{"formula": "DyVO4", "sg": "I41/amd", "xc": "r2SCANh", "unit cell volume (Z = 4) [Å³]": 315.8}
{"formula": "AlInPSb", "sg": "R3m, #160", "xc": "DFT-LDA", "unit cell volume (hexagonal axes, 12 atoms) [Å³]": 317.8}
{"formula": "BeGa2Se4", "sg": "I-4", "xc": "r2SCAN meta-GGA", "unit cell volume (Z = 2) [Å³]": 313.7, "volume per atom [Å³]": 22.41}
{"formula": "SiO2 (silica)", "sg": "C2/c, #15", "xc": "DFT (PBE)", "unit cell volume (Z = 8) [Å³]": 372.1}
{"formula": "AuKRbP", "sg": "P2_1/m, #11", "xc": "rev-vdW-DF2", "unit cell volume (Z = 2) [Å³]": 233.3}
{"formula": "Ti4Fe4La8GeAsP2N12", "sg": "Pm, #6", "xc": "r2SCAN meta-GGA", "unit cell volume [Å³]": 505.6, "number of atoms in the cell": 32}
{"formula": "MgRuAl", "sg": "Pmmm", "xc": "MACE-MPA-0 (machine-learned potential)", "unit cell volume (Z = 1) [Å³]": 55.41}
{"formula": "Hf6Mo2WPd3", "sg": "Cmmm", "xc": "HSE06 hybrid DFT", "unit cell volume [Å³]": 436.9, "number of formula units Z": 2}
{"formula": "PtSn2S6", "sg": "C2/m, #12", "xc": "optPBE-vdW", "unit cell volume (Z = 2) [Å³]": 410.5}
{"formula": "ZnNi3Sr2Ge4", "sg": "P-4m2, #115", "xc": "r2SCAN meta-GGA", "unit cell volume (10 atoms) [Å³]": 177.7}
{"formula": "Zn3CdTe4", "sg": "P-4m2, #115", "xc": "MACE-MPA-0 (machine-learned potential)", "unit cell volume [Å³]": 251.7, "number of formula units Z": 1}
{"formula": "Li9SbAs2", "sg": "Immm", "xc": "DFT (PBEsol)", "unit cell volume [Å³]": 361.6, "number of formula units Z": 2}
{"formula": "SnPd7P2", "sg": "Fmmm, #69", "xc": "PET-OMat-S (machine-learned potential)", "unit cell volume [Å³]": 634.8, "number of atoms in the cell": 40}
{"formula": "ordered Hg0.6Zn0.4S", "sg": "Cm, #8", "xc": "PET-OMat-S (machine-learned potential)", "unit cell volume [Å³]": 479.9, "number of atoms in the cell": 20}
{"formula": "AlNbHf2", "sg": "Cmcm, #63", "xc": "OFR2", "unit cell volume [Å³]": 304.0, "number of atoms in the cell": 16}
{"formula": "Sn5SiGe6", "sg": "P31m, #157", "xc": "PET-OMAD-S (machine-learned potential)", "unit cell volume (12 atoms) [Å³]": 325.4}
{"formula": "In3P2As", "sg": "Imm2", "xc": "DFT-LDA", "unit cell volume [Å³]": 309.3, "number of formula units Z": 2, "volume per atom [Å³]": 25.77}
{"formula": "TaBe2", "sg": "P6/mmm, #191", "xc": "MS-B86bl", "unit cell volume [Å³]": 34.27, "number of formula units Z": 1, "volume per atom [Å³]": 11.42}
{"formula": "SnGaZnSb3", "sg": "Imm2, #44", "xc": "r2SCAN+rVV10", "unit cell volume (Z = 2) [Å³]": 363.5, "volume per atom [Å³]": 30.29}
{"formula": "Al3RuTi2", "sg": "P6_3/mmc, #194", "xc": "r2SCAN meta-GGA", "unit cell volume [Å³]": 185.0, "number of atoms in the cell": 12}
{"formula": "hexagonal FeCsF3", "xc": "PBE+U", "unit cell volume [Å³]": 510.3, "number of formula units Z": 6}
{"formula": "sarcopside ferrous phosphate", "xc": "r2SCAN+U", "unit cell volume (26 atoms) [Å³]": 303.7}
{"formula": "GeScSbSe4", "sg": "R3m, #160", "xc": "PBE+D3(BJ)", "unit cell volume (hexagonal axes) [Å³]": 495.3, "number of formula units Z": 3, "volume per atom [Å³]": 23.58}
{"formula": "PrNi2Ga3", "sg": "Cmcm", "xc": "r2SCAN meta-GGA", "unit cell volume [Å³]": 394.1, "number of formula units Z": 4, "volume per atom [Å³]": 16.42}